With GW (G₀W₀@PBE), we obtain for a free-standing 2D crystal of SnInSbTe₄ a calculated direct gap Eg,dir of 1.026 eV.

With HSE06+D3, we obtain for a sheet of InAlS3 [Cmc21] (3 layers) a calculated direct gap Eg,dir of 3.272 eV.

Calculations on the beryllium mercury magnesium selenide BeHgMg₂Se₄ [#160] (keeping the BeHgMg₂S₄ lattice) with MN15-L yield a calculated direct gap Eg,dir of 1.875 eV.

With PBE0, we obtain for K₄Li₂AlGaP₄ [#23] a calculated direct gap Eg,dir of 3.302 eV.

Calculations on ZnGa2S2TeSe [P1] (+1.6% uniaxial strain along [001], other dimensions held) with HSE06 yield a calculated direct gap Eg,dir of 2.490 eV, a median of the energy distribution of optical transitions of 6.288 eV, an energy relative to the unstrained structure of 1.761 meV per atom and a stress along the uniaxial loading direction (positive for tension) of 1.524 GPa.

With r2SCAN, we obtain for Ga₅AlP₄Sb₂ [#25] (biaxial ε∥ = +1.5%, (001) plane) a calculated direct gap Eg,dir of 0.738 eV.

Calculations on the potassium silver fluoride KAgF₂ [#194] with r2SCAN+D4 yield a calculated direct gap Eg,dir of 2.557 eV.

Calculations on the potassium sodium zinc phosphide KNaZn₂P₂ [#99] with B3PW91 yield a calculated direct gap Eg,dir of 1.934 eV.

With HSE06, we obtain for AuAlSe₂O₈ [#12] a calculated direct gap Eg,dir of 3.384 eV.

Calculations on Si₇Ge₂Sn₅ [#160] with HSE06 yield a calculated direct gap Eg,dir of 0.401 eV.

With r2SCAN, we obtain for ZnY₂GeN₄ [#121] a calculated direct gap Eg,dir of 2.115 eV.

With rev-vdW-DF2, we obtain for AsOF [P21] a calculated direct gap Eg,dir of 4.302 eV.